PBEsol+DMFT run on Nb5Fe (Cmmm, No. 65) finished: coefficient of the T-linear term in the electronic heat capacity = 14.964 mJ/(mol K²)
r2SCAN run on ThPb3 (Pm-3m) finished: energy above the ground-state hull = 0.0 meV/atom, atomisation energy per atom = 3.92 eV atom⁻¹, total density of states (TDOS) at E_F = 0.76 per eV per atom, band-structure Sommerfeld coefficient γ_band = 7.12 mJ/(mol K²), ρ = 12.09 g/cc, formation energy with SOC = -0.361 eV atom⁻¹ [expt.: density = 12.31 g/cm³ (L12, X-ray density, X-ray powder diffraction)]
r²SCAN+rVV10 run on BaRuCl6 (C2/c, No. 15) finished: lattice vibrational entropy at 50 K = 42.4 J/(mol K), lattice vibrational entropy at 100 K = 107.2 J/(mol K), lattice vibrational entropy at 200 K = 211.2 J/(mol K), lattice vibrational entropy at 298 K = 282.4 J/(mol K), lattice vibrational entropy at 600 K = 416.8 J/(mol K), lattice vibrational entropy at 1000 K = 517.6 J/(mol K)
r²SCAN+U, quasi-harmonic to first order, at constant pressure, with the electrons' part, if any run on Ca2CrNbO6 (P21/c, No. 14) finished: C_p(300 K) from r2SCAN+U = 195 J/(mol K)
r2SCAN run on Sc2HfIr (Cmcm) finished: energy above the ground-state hull = 109 meV/atom, atomisation energy per atom = 5.96 eV atom⁻¹, total density of states (TDOS) at E_F = 0.79 per eV per atom, band-structure Sommerfeld coefficient γ_band = 7.48 mJ/(mol K²), ρ = 9.12 g/cc, formation energy with SOC = -0.571 eV atom⁻¹
r2SCAN run on Pd-doped Au7In3 (Pd on 13/42 Au sites) finished: relative formation volume = -7.02 %, heat of formation = -0.315 eV/atom, ΔE vs. competing phases = -0.015 eV/atom
r²SCAN+rVV10 run on CsHgTe2 (Cccm) finished: energy above the ground-state hull = 110 meV/atom, atomisation energy per atom = 2.19 eV atom⁻¹, total density of states (TDOS) at E_F = 0.28 per eV per atom, band-structure Sommerfeld coefficient γ_band = 2.64 mJ/(mol K²), ρ = 5.90 g/cc, formation energy with SOC = -0.572 eV atom⁻¹
r2SCAN run on EuMgH4 (Cmc21, No. 36) finished: lattice vibrational entropy at 50 K = 12.0 J/(mol K), lattice vibrational entropy at 100 K = 30.0 J/(mol K), lattice vibrational entropy at 200 K = 60.6 J/(mol K), lattice vibrational entropy at 298 K = 85.8 J/(mol K), lattice vibrational entropy at 600 K = 153.6 J/(mol K), lattice vibrational entropy at 1000 K = 217.8 J/(mol K)
r2SCAN run on Ta5VMo4 (P4/mmm, No. 123) finished: energy above the ground-state hull = 29 meV/atom, atomisation energy per atom = 6.86 eV atom⁻¹, total density of states (TDOS) at E_F = 0.75 per eV per atom, band-structure Sommerfeld coefficient γ_band = 17.7 mJ/(mol K²), ρ = 13.41 g/cc, formation energy with SOC = -0.166 eV atom⁻¹
PBEsol+DMFT run on Re2CoZn (P4mm, No. 99), same cell size and shape as Mn2CoZn finished: coefficient of the T-linear term in the electronic heat capacity = 15.524 mJ/(mol K²)
PET-OMAD-S (machine-learned potential) run on PbSn2Se3 (P-3m1, No. 164) finished: S(298.15 K) = 300.78 J/(mol K)
r2SCAN run on epsilon-W2C finished: C_V at 50 K = 18.3 J/(mol K), C_V at 100 K = 37.2 J/(mol K), C_V at 200 K = 50.7 J/(mol K), C_V at 298 K = 59.4 J/(mol K), C_V at 600 K = 69.6 J/(mol K), C_V at 1000 K = 72.9 J/(mol K)
PBEsol run on TiSi4C5 (I-4, No. 82) finished: lowest ω_opt(Γ) (< 0 if imaginary) = 285.0 cm-1, average high-frequency dielectric constant = 9.875, orientation-averaged linear thermal expansion coefficient α_L(300 K) = 2.348 ppm/K, thermodynamic Grüneisen parameter γ_th at room temperature = 0.647, C_p(300 K) = 147.9 J/(mol K), S(298.15 K) = 102.9 J/(mol K)
a learned potential, harmonic, on a structure that the potential relaxed and DFT didn't run on Ta2IrB2 (P4/mbm, No. 127) finished: upper-to-lower edge frequency ratio of the lowest phonon band gap (machine-learning potential, 1 if no gap) = 2.32, ZPE (MLIP) = 57.5 meV/atom, harmonic lattice entropy at 298 K from ML force field phonons = 118.5 J/(mol K)
r²SCAN+U+rVV10 run on CuMnI4 (I-4, No. 82) finished: energy above the ground-state hull = 75 meV/atom, total density of states (TDOS) at E_F = 0.63 per eV per atom, band-structure Sommerfeld coefficient γ_band = 8.94 mJ/(mol K²), ρ = 4.93 g/cc, formation energy with SOC = -0.430 eV atom⁻¹
r2SCAN run on Ti6Zn7 (R-3m, No. 166) finished: energy above the ground-state hull = 17 meV/atom, atomisation energy per atom = 3.21 eV atom⁻¹, total density of states (TDOS) at E_F = 0.60 per eV per atom, band-structure Sommerfeld coefficient γ_band = 18.2 mJ/(mol K²), ρ = 6.29 g/cc
r²SCAN+rVV10 run on KYTe2 (R-3m) finished: C_V at 50 K = 48.8 J/(mol K), C_V at 100 K = 80.8 J/(mol K), C_V at 200 K = 94.4 J/(mol K), C_V at 298 K = 97.2 J/(mol K), C_V at 600 K = 99.2 J/(mol K), C_V at 1000 K = 99.6 J/(mol K)
r²SCAN+rVV10 run on BaCa3Te4 (P63/mmc) finished: lattice vibrational entropy at 50 K = 52.8 J/(mol K), lattice vibrational entropy at 100 K = 141.6 J/(mol K), lattice vibrational entropy at 200 K = 262.4 J/(mol K), lattice vibrational entropy at 298 K = 339.2 J/(mol K), lattice vibrational entropy at 600 K = 476.0 J/(mol K), lattice vibrational entropy at 1000 K = 577.6 J/(mol K)
r2SCAN run on Cd4As3P5 (P2, No. 3) finished: orientation-averaged linear thermal expansion coefficient α_L(300 K) = 8.470 ppm/K, thermodynamic Grüneisen parameter γ_th at room temperature = 0.760, C_p(300 K) = 274.0 J/(mol K), S(298.15 K) = 399.0 J/(mol K)
r2SCAN run on ScRuSb2 (P4/nmm, No. 129) finished: energy above the ground-state hull = 122 meV/atom, atomisation energy per atom = 4.42 eV atom⁻¹, total density of states (TDOS) at E_F = 0.37 per eV per atom, band-structure Sommerfeld coefficient γ_band = 3.44 mJ/(mol K²), ρ = 7.67 g/cc, formation energy with SOC = -0.566 eV atom⁻¹
PBEsol+DMFT run on Zr4TiZn (010) surface (Cmmm, No. 65), film thickness 12.9 Å finished: coefficient of the T-linear term in the electronic heat capacity = 29.496 mJ/(mol K²)
r²SCAN+rVV10 run on La3SeS2 (Immm, No. 71) finished: energy above the ground-state hull = 11 meV/atom, atomisation energy per atom = 5.98 eV atom⁻¹, total density of states (TDOS) at E_F = 0.59 per eV per atom, band-structure Sommerfeld coefficient γ_band = 8.34 mJ/(mol K²), ρ = 5.92 g/cc
PET-OMAD-S (machine-learned potential) run on Sc3AlB8 (P6/mmm) finished: orientation-averaged linear thermal expansion coefficient α_L(300 K) = 7.984 ppm/K, thermodynamic Grüneisen parameter γ_th at room temperature = 1.492, C_p(300 K) = 193.0 J/(mol K), S(298.15 K) = 135.8 J/(mol K)
r2SCAN run on Ga-doped Pd5Sb2 (Ga on 4/12 Sb sites) finished: relative formation volume = -12.00 %, heat of formation = -0.4898 eV/atom, ΔE vs. competing phases = 0.0223 eV/atom